| crystal | symmetry | functional | remark | result |
|---|---|---|---|---|
| NbScN | P4/mmm | PBEsol | - | total magnetic moment 0.00 μB per formula unit |
| TiHfBa₂S₆ | P2₁/c | r²SCAN+rVV10 | - | net magnetic moment 0.00 μB/formula unit |
| SrB₂O₄ | R3̄ | r²SCAN+rVV10 | - | magnetic moment 0.00 μB per formula unit |
| InFeCo₂ | Immm | r²SCAN+rVV10 | another spin order may be lower | total spin moment per formula unit 5.49 μB |
| CrTa₂B₂ | P4/mbm | r2SCAN | - | total magnetic moment 0.00 μB per formula unit |
| GaFe₁₅Ge₄ | P4/mmm | r2SCAN | - | net magnetic moment 38.26 μB per formula unit |
| GaZn₂AsTe₂ | Imm2 | r²SCAN+rVV10 | - | total magnetic moment 0.00 μB per formula unit |
| alpha-YSF | - | PBE | - | total spin moment 0.00 μB per formula unit |
| C₁₂H₂₄MnN₆O₂S₄ | P2₁/c | MVS | another spin order may be lower | magnetic moment per formula unit 4.98 μB |
| NdCdMg₂ | Fm3̄m | PBEsol+SOC | other calculations of this phase find no net moment | magnetic moment 3.61 μB per formula unit |
| CoFe₃Si₄ | R3 | HSE06 | - | magnetic moment per formula unit 4.78 μB |
| ScRe2C2 | P-3m1 | r2SCAN | - | net moment per formula unit 0.00 μB |
| BeMg₃Te₄ | P4̄3m | r²SCAN+rVV10 | - | total magnetic moment 0.00 μB/formula unit |
| BiRhS | P213 | r²SCAN+D4 | - | magnetic moment per formula unit 0.00 μB |
| Fe₂RuCrP₄ | Pm | r²SCAN+SOC | another spin order may be lower | total magnetic moment per formula unit 2.24 μB |
| rock-salt CaS | Fm-3m | r2SCAN | - | total magnetic moment 0.00 μB per formula unit |
| Sc4Te4Se | C2/m | r²SCAN+rVV10 | - | total magnetic moment 0.00 μB per formula unit |
| FeMnMo | P4₁22 | r2SCAN | - | magnetic moment per formula unit 2.32 μB |
| MnFeCoPd8 | Cm | MVS | another spin order may be lower | total spin moment 11.89 μB per formula unit |
| Ni₂Fe₃ | Pmna | HSE06 | - | total magnetic moment 10.26 μB per formula unit |
| Ir2MnSi | Fm-3m | PBE | - | magnetic moment per formula unit 4.99 μB |
| ZnB₁₂N₂ | R3̄m | r2SCAN | - | net magnetic moment 0.00 μB/formula unit |
| HgPbK₂S₄ | I4̄2m | r²SCAN+rVV10 | - | total magnetic moment 0.00 μB per formula unit |
| IrHf₃ | I4̄2m | r2SCAN | the magnetic order is undecided | net moment per formula unit 0.22 μB |
| Pt₂Na₅H₆Cl | I4̄m2 | PBEsol | - | magnetic moment 0.00 μB/formula unit |
| CrLaS₃ | Pnma | r2SCAN | - | net moment 0.00 μB/formula unit |
| SnHfSe₄ | P2/m | r²SCAN+rVV10 | - | magnetic moment 0.00 μB per formula unit |
| CoF₃ | R3̄c | r2SCAN | - | magnetic moment per formula unit 0.00 μB |
| K2LiBO3 | C2 | HSE06 | - | net magnetic moment 0.00 μB per formula unit |
| Ni₂Co₅Mn | I4/mmm | r2SCAN | another spin order may be lower | total magnetic moment per formula unit 14.09 μB |
| U₃Si | I4/mcm | revTPSS | - | magnetic moment 0.00 μB/formula unit |
| dolerophanite (Cu₂O₅S) | - | optB88-vdW | in its own antiferromagnetic order | net moment 0.00 μB/formula unit |